Computed values

| Formula | Symmetry | Theory | Result |
|---|---|---|---|
| triclinic CsCuS6 | P-1 | r²SCAN+rVV10 | mean net atomic charge of Cs from Bader analysis 0.84 e; mean net atomic charge of Cu from Bader analysis 0.50 e; mean net atomic charge of S from Bader analysis -0.22 e |
| monoclinic Sc5Hf2Zr4 | C2/m | DFT-r2SCAN | mean net atomic charge of Sc from Bader analysis 0.87 e; mean net atomic charge of Hf from Bader analysis -1.35 e; mean net atomic charge of Zr from Bader analysis -0.40 e |
| C28H24N6 | P-1 | r²SCAN+rVV10 | mean net atomic charge of C from Bader analysis 0.22 e; mean net atomic charge of H from Bader analysis 0.06 e; mean net atomic charge of N from Bader analysis -1.28 e |
| trigonal KTlHfCl6 | P-31c | r²SCAN+rVV10 | mean net atomic charge of K from Bader analysis 0.87 e; mean net atomic charge of Tl from Bader analysis 0.80 e; mean net atomic charge of Hf from Bader analysis 2.51 e; mean net atomic charge of Cl from Bader analysis -0.70 e |
| tetragonal TlBa2CuHgO5 | I4mm | r²SCAN+U | mean net atomic charge of Tl from Bader analysis 0.82 e; mean net atomic charge of Ba from Bader analysis 1.56 e; mean net atomic charge of Cu from Bader analysis 1.16 e; mean net atomic charge of Hg from Bader analysis 0.71 e; mean net atomic charge of O from Bader analysis -1.16 e |
| monoclinic Y3Pd7Si4 | C2/m | DFT-r2SCAN | mean net atomic charge of Y from Bader analysis 1.77 e; mean net atomic charge of Pd from Bader analysis -0.78 e; mean net atomic charge of Si from Bader analysis 0.04 e |
| tetragonal Ca2AgFeO3Se | P4/nmm | DFT-r2SCAN | mean net atomic charge of Ag from Bader analysis 0.26 e; mean net atomic charge of Ca from Bader analysis 1.58 e; mean net atomic charge of Fe from Bader analysis 1.72 e; mean net atomic charge of O from Bader analysis -1.37 e; mean net atomic charge of Se from Bader analysis -1.02 e |
| rhombohedral Na3Y3PuSe8 | R-3m | r²SCAN+rVV10 | mean net atomic charge of Na from Bader analysis 0.86 e; mean net atomic charge of Y from Bader analysis 1.97 e; mean net atomic charge of Pu from Bader analysis 1.82 e; mean net atomic charge of Se from Bader analysis -1.29 e |